DFT results

At the DD-RSH-CAM with spin-orbit coupling level, Mg1 O2 Zn1 (#33) shows a calculated smallest vertical gap relative to the band gap E<sub>g</sub>, both from DD-RSH-CAM of 0.00 eV.
At the DD-RSH-CAM with spin-orbit coupling level, HfSnO4 (P2/c) shows a calculated smallest vertical gap relative to the band gap E<sub>g</sub>, both from DD-RSH-CAM of 0.04 eV.